DFT results

With r2SCAN meta-GGA, we obtain for the N_O-Ga_Zr complex in baddeleyite (zirconium dioxide) an energy of the lowest-lying structure found with net charge -2 and pair distance 4.63 Å, referenced to the closest pair of 0.02 eV and an energy of the lowest-lying structure found with net charge -2 and pair distance 4.94 Å, referenced to the closest pair of 0.05 eV.
Calculations on the Hf_Si-Al_Si complex in β-silicon nitride with r2SCAN meta-GGA yield an energy of the lowest-lying structure found with net charge -1 and pair distance 3.89 Å, referenced to the closest pair of -0.26 eV.
Calculations on the Sc_Mg-Al_Mg complex in rock-salt magnesia with r2SCAN meta-GGA yield an energy of the lowest-lying structure found with net charge +2 and pair distance 4.21 Å, referenced to the closest pair of -0.09 eV.
Calculations on the Te_Si-Ga_Si complex in diamond cubic silicon with r2SCAN meta-GGA yield an energy of the lowest-lying structure found with net charge +1 and pair distance 3.85 Å, referenced to the closest pair of 0.63 eV, an energy of the lowest-lying structure found with net charge +1 and pair distance 4.52 Å, referenced to the closest pair of 0.72 eV and an energy of the lowest-lying structure found with net charge +1 and pair distance 5.45 Å, referenced to the closest pair of 0.80 eV.
With r2SCAN meta-GGA, we obtain for the O_As-C_As complex in B3 aluminum arsenide an energy of the lowest-lying structure found with net charge 0 and pair distance 5.68 Å, referenced to the closest pair of 0.37 eV.